Calculated properties

orthorhombic Sc5In2N7 (space group Immm, orthorhombic) was studied in DFT-PBEsol, where its conventional cell volume equals 324.8 Å³ and its number of formula units Z equals 2.
triclinic Zn2MoTc2N6 (space group P1, triclinic) was studied in DFT-r2SCAN, where its unit-cell volume equals 112.9 Å³ and its number of formula units Z equals 1.
trigonal Cs3Sc8Zr4O8N8 (space group P3, trigonal) was studied in r2SCAN+rVV10, where its unit-cell volume (Z = 1) equals 436.2 Å³.
rhombohedral Na2ZrBr6 (space group R-3, rhombohedral) was studied in r2SCAN+rVV10, where its unit cell volume (hexagonal axes) equals 806.5 Å³, its number of atoms in the cell equals 27 and its volume per atom equals 29.87 Å³.
LiCl (space group F-43m) was studied in DFT-r2SCAN, where its volume of the conventional unit cell equals 163.4 Å³ and its number of formula units Z equals 4.
Within PET-OMAD-S (machine-learned potential), orthorhombic magnesium germanide (Mg2Ge) (space group Pnma, orthorhombic) is found to have a unit cell volume (Z = 4) of 237.8 Å³.
orthorhombic LaTh2Ru3 (space group Pmmn, orthorhombic) was studied in DFT-r2SCAN, where its volume of the conventional unit cell equals 540.7 Å³, its number of formula units Z equals 4 and its volume per atom equals 22.53 Å³.
trigonal TiHfPtSe6 (space group P312, trigonal) was studied in optB88-vdW, where its cell volume V (9 atoms) equals 217.2 Å³.
Within r2SCAN+rVV10, trigonal Ba2Au (space group P-3m1, trigonal) is found to have a volume of the unit cell (3 atoms) of 146.6 Å³.
Within r2SCAN+rVV10, Ni2Zr3S6 (space group R3c) is found to have a volume of the unit cell (hexagonal axes, 66 atoms) of 1204 Å³.
orthorhombic TiTaSi4 (space group F222, orthorhombic) was studied in SevenNet-l3i5 (machine-learned potential), where its volume of the conventional unit cell (24 atoms) equals 348.2 Å³ and its volume per atom equals 14.51 Å³.
La4AsTe3 (space group R-3m) was studied in DFT-PBEsol, where its unit cell volume (hexagonal axes) equals 757.2 Å³, its number of atoms in the cell equals 24 and its volume per atom equals 31.55 Å³.
Within DFT-r2SCAN, orthorhombic ZrFe2Al (space group Immm, orthorhombic) (remark: doubtful: the cells may be in different spin or electronic states, so their differences needn't come from the stated change) is found to have a cell volume V of 120.2 Å³, a number of formula units Z of 2 and a volume per atom of 15.03 Å³.
CsRb3O2 (space group R-3m) was studied in DFT-HSE06, where its unit-cell volume (hexagonal axes, 36 atoms) equals 1140 Å³.
rhombohedral ScGaAl2O6 (space group R3, rhombohedral) was studied in DFT-PBEsol, where its conventional cell volume (hexagonal axes) equals 282.7 Å³ and its number of formula units Z equals 3.
Nb3N2 (space group Immm) was studied in DFT-r2SCAN, where its volume of the unit cell (10 atoms) equals 123.7 Å³ and its volume per atom equals 12.37 Å³.
orthorhombic NbHf3O8 (space group C222, orthorhombic) was studied in PET-MAD-S 1.6 (machine-learned potential), where its unit cell volume equals 333.1 Å³ and its number of formula units Z equals 2.
Within DFT-HSE06, cubic Ca6Ga2O (space group Fm-3m, cubic) is found to have a cell volume V (Z = 4) of 944.9 Å³.
tetragonal Ba4Ga4Al3Si (space group I-42m, tetragonal) was studied in DFT-r2SCAN, where its volume of the conventional unit cell equals 669.8 Å³ and its number of formula units Z equals 2.
Within PET-MAD-S 1.6 (machine-learned potential), CaSiCl6 (space group Fm-3m) is found to have a unit cell volume of 966.6 Å³ and a number of formula units Z of 4.
trigonal Sc3Pd2Bi3 (space group P3m1, trigonal) was studied in r2SCAN+rVV10, where its cell volume equals 189.4 Å³ and its number of atoms in the cell equals 8.
cubic Ac2Pu2O7 (space group Fd-3m, cubic) was studied in DFT-r2SCAN, where its cell volume (Z = 8) equals 1462 Å³ and its volume per atom equals 16.61 Å³.
Within DFT-PBE, low-cristobalite aluminium phosphate is found to have a unit cell volume (24 atoms) of 378.2 Å³.
Within DFT-r2SCAN, monoclinic Cr2VTe4 (space group C2/m, monoclinic) is found to have a unit cell volume of 350.8 Å³ and a number of formula units Z of 2.